First-principles data

At the r²SCAN+rVV10 level, ordered Hg0.2Cd0.8S in No. 160 shows an effective mass of conduction electrons within the a–b plane of 0.12 m0 and an electron mass parallel to the c-axis of 0.15 m0.
At the r²SCAN+rVV10 level, Ga2Cs4S5 in No. 2 shows a me* at 19° from [10−1] of 0.74 m0, a me* at 29° from [1−11] of 1.2 m0 and an electron effective mass me* (23° off the b-axis) of 1.7 m0.
At the r2SCAN level, PuBO3 in No. 11 shows an electron effective mass along b of 3.3 m0, an electron mass parallel to the c-axis of 3.9 m0 and an effective electron mass along a* of 30 m0.
At the r2SCAN level, Ho2O2(CN2) in P-3m1 shows an effective mass of conduction electrons within the a–b plane of 0.60 m0 and an electron mass parallel to the c-axis of 1.2 m0.
At the r²SCAN+rVV10 level, antimonselite (Sb2Se3) shows an electron effective mass along b of 0.10 m0, an electron mass parallel to the c-axis of 0.29 m0 and an electron mass parallel to the a-axis of 0.34 m0. Experiment gives it an electron mass of 2.2 m_e.
At the r²SCAN+rVV10 level, C8H6Br2Cl2CuN4 in P21/c shows an electron effective mass along b of 3.3 m0, an effective mass of electrons at an angle of 22° to the crystallographic a axis of 25 m0 and a me* at 16° from [101] of 38 m0.
At the r²SCAN+rVV10 level, CeSr3S7 in No. 44 shows an electron mass parallel to the a-axis of 11 m0 and an electron mass parallel to the c-axis of 42 m0.
At the r2SCAN level, CrScK2S4 in No. 10 shows an electron effective mass along b of 0.72 m0, an electron effective mass at 20° from the normal to the bc plane of 1.3 m0 and a me* at 13° from [10−1] of 4.0 m0.